First-principles data

| crystal | symmetry | system | functional | remark | result | measured |
|---|---|---|---|---|---|---|
| Ga₂TeSe₂ | #109 | interstitial H atom | DD-RSH-CAM | - | transition level ε(+1/−1) measured from the VBM 1.83 eV; transition level ε(+1/−1) measured down from the CBM 1.12 eV | - |
| Ca₃SbBO₃ | #194 | Si replacing B | HSE | - | transition level ε(+1/0) measured from the VBM 0.97 eV; transition level ε(+1/0) measured down from the CBM 1.93 eV; transition level ε(0/−1) measured from the VBM 1.60 eV; transition level ε(0/−1) measured down from the CBM 1.29 eV | - |
| Sr₃B₂S₆ | #15 | S antisite on the B site | DD-RSH-CAM | - | transition level ε(+1/−1) measured from the VBM 1.84 eV; transition level ε(+1/−1) measured down from the CBM 2.39 eV; transition level ε(−1/−3) measured from the VBM 3.29 eV; transition level ε(−1/−3) measured down from the CBM 0.94 eV | - |
| diamond (C) | - | substitutional P dopant | r²SCAN | - | transition level ε(+1/0) measured from the VBM 4.09 eV | C (diamond, Fd-3m): defect level below the conduction band = 0.57 eV (for P, donor, low doping) |
| AgZnAlF6 | P-31c | In on Zn's site | r²SCAN with HSE06 band edges | further charges may be stable | transition level ε(+1/−1) measured from the VBM 3.10 eV | - |
| Ba2B4Se13 | P21/c | Cl on Se's site, site 4e at 0.46 0.23 0.94 | r²SCAN with HSE06 band edges | - | transition level ε(+1/0) measured from the VBM 0.74 eV; transition level ε(+1/0) measured down from the CBM 1.51 eV; transition level ε(0/−1) measured from the VBM 0.88 eV; transition level ε(0/−1) measured down from the CBM 1.37 eV | - |
| IrSiS | #14 | Si vacancy | r²SCAN with HSE06 band edges | further charges may be stable | transition level ε(−1/−2) measured from the VBM 1.24 eV; transition level ε(−1/−2) measured down from the CBM 0.58 eV | - |
| monoclinic SrNb₂O₆ | - | Mn replacing Nb, Wyckoff 4e, x = 0.01, y = 0.53, z = 0.14 | r²SCAN with HSE06 band edges | - | transition level ε(+1/0) measured from the VBM 1.19 eV; transition level ε(+1/0) measured down from the CBM 3.34 eV; transition level ε(−2/−3) measured from the VBM 3.69 eV; transition level ε(−2/−3) measured down from the CBM 0.84 eV | - |
| MgInAlTe₄ (magnesium indium aluminum telluride) | #82 | Li replacing Mg | r²SCAN+rVV10 with HSE06 band edges | further charges may be stable | transition level ε(0/−1) measured from the VBM 0.35 eV; transition level ε(0/−1) measured down from the CBM 1.83 eV | - |
| Dy₂O₃ (dysprosium oxide) | #206 | interstitial Fe atom | r²SCAN with HSE06 band edges | further charges may be stable; 4f levels left out | transition level ε(+4/+3) measured from the VBM 0.57 eV; transition level ε(+4/+3) measured down from the CBM 4.91 eV; transition level ε(+3/+2) measured from the VBM 1.60 eV; transition level ε(+3/+2) measured down from the CBM 3.88 eV; transition level ε(+2/+1) measured from the VBM 2.81 eV; transition level ε(+2/+1) measured down from the CBM 2.67 eV | - |
| half-Heusler TaRuSb | - | Sb vacancy | DD-RSH-CAM | - | transition level ε(−2/−3) measured from the VBM 1.04 eV | - |
| 3C-SiC | F-43m | Co on C's site | HSE | further charges may be stable | transition level ε(+2/+1) measured from the VBM 0.74 eV; transition level ε(+2/+1) measured down from the CBM 1.49 eV; transition level ε(+1/0) measured down from the CBM 0.04 eV | - |